a fit to the RPA's screening (on r2SCAN's bands) run on GeO2 (space group C2/m) finished: inverse screening radius = 1.37 Å⁻¹
HISS run on Nb5Ru (space group P4/mmm), (110) surface, 9.1 Å film finished: WF = 4.57 eV
r2SCAN meta-GGA run on La2Ag6Zn (space group P-3m1) finished: nearest-neighbour Ag–Zn distance = 2.71 Å, nearest-neighbour La–Ag distance = 3.22 Å
r2SCAN meta-GGA run on antiperovskite Ni3ZnN finished: cell volume per atom = 10.4 A^3/atom
r2SCAN+rVV10 run on glassy (SiO2)0.851(Al2O3)0.064(CaO)0.085 (remark: a learned potential made the glass) finished: harmonic specific heat at 500 K = 0.962 J/g·K, harmonic specific heat at 600 K = 1.02 J/g·K
DFT-LDA run on AgAuIn2S4 (space group I-4) (remark: without LO-TO splitting) finished: highest Γ-point phonon frequency = 320 1/cm
r2SCAN meta-GGA run on Ti4Au2Zn5 (space group P2/m) finished: abs(m_spin) on Ti (SOC) = 0.89 Bohr magnetons
HSE06 hybrid DFT run on stillwellite-type BaBPO5, Ge(B) defect finished: charge-state transition level (+1/-1) referenced to the VBM = 3.68 eV, charge-state transition level (+1/-1) under the CBM = 3.85 eV